Calculated properties

monoclinic K2Na2ZrS3Se in Cm
functional: PBEsol
volume of the conventional unit cell: 624.1 Å³
number of atoms in the cell: 18

monoclinic Pb2NbO2(SeO3)2Cl in P2_1
functional: BEEF-vdW
volume of the conventional unit cell: 501.5 Å³
number of atoms in the cell: 28

rhombohedral sodium copper telluride (NaCu3Te2) in R-3m
functional: r2SCAN
volume of the unit cell (hexagonal axes): 371.2 Å³
number of formula units Z: 3

Sn2ZnBi2 in I4/mmm
functional: HSE06
volume of the conventional unit cell: 291.8 Å³
number of atoms in the cell: 10
volume per atom: 29.18 Å³

orthorhombic Ni-Hg compound Ni5Hg in Cmmm
functional: PBEsol
unit cell volume: 142.0 Å³
number of formula units Z: 2

cubic barium chromium niobium sulfide (Ba2CrNbS6) in Fm-3m
functional: HSE06
remark: not the ground state
unit-cell volume: 890.4 Å³
number of atoms in the cell: 40

orthorhombic strontium magnesium zinc nitride (Sr4MgZnN4) in Cmmm
functional: PBEsol
remark: doubtful: it relaxed to a cell whose proportions differ from the given one's by over 8%
conventional cell volume (20 atoms): 383.3 Å³

CsZn4BiAs2 in P4/mmm
functional: PBEsol
volume of the unit cell: 195.2 Å³
number of formula units Z: 1

2H-AuAlO2
functional: r2SCAN
unit cell volume (Z = 2): 89.04 Å³

Pt in Fm-3m
functional: PBEsol
volume of the conventional unit cell: 60.04 Å³
number of atoms in the cell: 4

orthorhombic C3H3IO2 in Cmce
functional: SevenNet-0+D3(BJ) (machine-learned potential)
cell volume V: 944.0 Å³
number of formula units Z: 8

tetragonal Ag-Ni-Al compound AgNiAl in I4mm
functional: SevenNet-0 (machine-learned potential)
remark: doubtful: it relaxed to a cell whose proportions differ from the given one's by over 8%
conventional cell volume (Z = 2): 85.18 Å³